Simulation summary

r2SCAN meta-GGA run on Pr2ThS5 (space group Pnma), at 600 K finished: lattice contribution to the thermal conductivity along a within one grain of size 100 nm = 0.93 W/m·K, single-grain lattice thermal conductivity κl (b axis, 100 nm grain) = 1.2 W/m·K, intragranular κ_lat along the c axis (grain size 100 nm) = 1.1 W/m·K
r2SCAN+rVV10 run on C₄H₇AgN₂O₃ (space group C222₁, #20) finished: N 2p PDOS per atom integrated over occupied states = 4.0, occupied N 2p band center relative to the valence band maximum = -5.72 eV, H 1s PDOS per atom integrated over occupied states = 0.5, occupied H 1s band center relative to the valence band maximum = -6.52 eV
r2SCAN meta-GGA run on Cu2 Fe1 Pt5 (space group I4/mmm, #139) finished: plasma frequency = 4.39 eV, √⟨v_F²⟩ = 4.72 ×10⁵ m/s, interconnect figure of merit ρλ = 15.1 ×10⁻¹⁶ Ω m², minimum plasma frequency = 4.18 eV, maximum plasma energy ħω_p = 4.49 eV, resistivity–mean free path product along the best axis = 14.1 ×10⁻¹⁶ Ω m²
r2SCAN+rVV10 run on Ir1 La3 S2 (space group I4/mmm, #139), recoil-free γ-ray resonance absorption by iridium-193 finished: isomeric shift of iridium referred to Ir metal = 3.68 mm/s